DFT results

Within r2SCAN with HSE06 band edges, the Fe_Zr defect in orthorhombic CaZrO3 (#62) is found to have a zero phonon line (electron capture at charge 0) of 3.68 eV, a relaxation energy (electron capture at charge 0) of 1.17 eV, a mean phonon energy (electron capture at charge 0) of 74 meV, a lower bound on the Huang Rhys factor (electron capture at charge 0) of 15.7, a classical barrier to nonradiative capture (electron capture at charge 0) of 1.36 eV and an emission peak if radiative (electron capture at charge 0) of 2.52 eV. Within r2SCAN with HSE06 band edges, the Zr_Y defect in cubic KY3F10 (remark: further charges may be stable) is found to have a zero phonon line (hole capture at charge 0) of 7.11 eV, a relaxation energy (hole capture at charge 0) of 1.56 eV, a mean phonon energy (hole capture at charge 0) of 54 meV, a lower bound on the Huang Rhys factor (hole capture at charge 0) of 28.9, a classical barrier to nonradiative capture (hole capture at charge 0) of 4.94 eV and an emission peak if radiative (hole capture at charge 0) of 5.55 eV. The Fe_Zn defect in stannite-type CuZn2GaS4 was studied in r2SCAN with HSE06 band edges (remark: further charges may be stable), where its zero phonon line (electron capture at charge +1) equals 1.90 eV, its relaxation energy (electron capture at charge +1) equals 0.16 eV, its emission peak if radiative (electron capture at charge +1) equals 1.74 eV and its emission width at 300 K (electron capture at charge +1) equals 0.21 eV. Within r2SCAN with HSE06 band edges, interstitial H in yavapaiite-type BaGe(PO4)2 (C2/m) is found to have a zero phonon line (hole capture at charge -1) of 4.12 eV, a relaxation energy (hole capture at charge -1) of 2.61 eV, an emission peak if radiative (hole capture at charge -1) of 1.51 eV and an emission width at 300 K (hole capture at charge -1) of 1.00 eV. The F_O defect in Bi1 O3 Sc1 (#161) was studied in r2SCAN with HSE06 band edges, where its zero phonon line (hole capture at charge 0) equals 3.44 eV, its relaxation energy (hole capture at charge 0) equals 1.56 eV, its mean phonon energy (hole capture at charge 0) equals 31 meV, its lower bound on the Huang Rhys factor (hole capture at charge 0) equals 50.4, its classical barrier to nonradiative capture (hole capture at charge 0) equals 0.57 eV and its emission peak if radiative (hole capture at charge 0) equals 1.89 eV. Within r2SCAN with HSE06 band edges, the Mg_Y defect in F3 Y1 (#176) is found to have a zero phonon line (electron capture at charge 0) of 7.52 eV, a relaxation energy (electron capture at charge 0) of 2.99 eV, a mean phonon energy (electron capture at charge 0) of 51 meV, a lower bound on the Huang Rhys factor (electron capture at charge 0) of 58.0, a classical barrier to nonradiative capture (electron capture at charge 0) of 1.72 eV and an emission peak if radiative (electron capture at charge 0) of 4.53 eV. Within r2SCAN with HSE06 band edges, the Cr_Cu defect in wurtzite-stannite Cu2CdGeS4 (#31) is found to have a zero phonon line (hole capture at charge 0) of 0.92 eV, a relaxation energy (hole capture at charge 0) of 0.12 eV, an emission peak if radiative (hole capture at charge 0) of 0.80 eV and an emission width at 300 K (hole capture at charge 0) of 0.19 eV. Within r2SCAN with HSE06 band edges, the Ni_Mg defect in columbite-type MgV2O6 (#60) (remark: further charges may be stable) is found to have a zero phonon line (electron capture at charge +1) of 2.60 eV, a relaxation energy (electron capture at charge +1) of 0.59 eV, a mean phonon energy (electron capture at charge +1) of 84 meV, a lower bound on the Huang Rhys factor (electron capture at charge +1) of 7.1, a classical barrier to nonradiative capture (electron capture at charge +1) of 1.70 eV and an emission peak if radiative (electron capture at charge +1) of 2.00 eV. Mg on Nb's site in Mg2NbN3 (C2/c) was studied in r2SCAN with HSE06 band edges, where its zero phonon line (electron capture at charge -2) equals 1.31 eV, its relaxation energy (electron capture at charge -2) equals 0.52 eV, its mean phonon energy (electron capture at charge -2) equals 63 meV, its lower bound on the Huang Rhys factor (electron capture at charge -2) equals 8.3 and its emission peak if radiative (electron capture at charge -2) equals 0.79 eV. The V_O defect in Ga3 O14 Sb1 Si2 Sr3 (#150) (at (x, y, z) = (0.09, 0.22, 0.77), Wyckoff 6g) was studied in r2SCAN with HSE06 band edges (remark: further charges may be stable; From another starting structure this defect rearranged the whole cell, so a lower form exists, its energies are upper limits, and its levels may be wrong), where its zero phonon line (hole capture at charge +1) equals 2.80 eV, its relaxation energy (hole capture at charge +1) equals 1.51 eV, its mean phonon energy (hole capture at charge +1) equals 49 meV, its lower bound on the Huang Rhys factor (hole capture at charge +1) equals 30.9, its classical barrier to nonradiative capture (hole capture at charge +1) equals 0.28 eV and its emission peak if radiative (hole capture at charge +1) equals 1.30 eV. The Sr_Ba defect in orthorhombic BaF2 (#62) was studied in r2SCAN with HSE06 band edges (remark: further charges may be stable), where its zero phonon line (electron capture at charge +1) equals 7.35 eV, its relaxation energy (electron capture at charge +1) equals 2.71 eV, its mean phonon energy (electron capture at charge +1) equals 46 meV, its lower bound on the Huang Rhys factor (electron capture at charge +1) equals 58.7, its classical barrier to nonradiative capture (electron capture at charge +1) equals 1.99 eV and its emission peak if radiative (electron capture at charge +1) equals 4.64 eV. N on Al's site in 4H-AlN (P63mc) (site 2a at 0 0 0) was studied in r2SCAN with HSE06 band edges (remark: further charges may be stable), where its zero phonon line (hole capture at charge -1) equals 2.84 eV, its relaxation energy (hole capture at charge -1) equals 0.89 eV, its mean phonon energy (hole capture at charge -1) equals 65 meV, its lower bound on the Huang Rhys factor (hole capture at charge -1) equals 13.7, its classical barrier to nonradiative capture (hole capture at charge -1) equals 1.06 eV and its emission peak if radiative (hole capture at charge -1) equals 1.95 eV.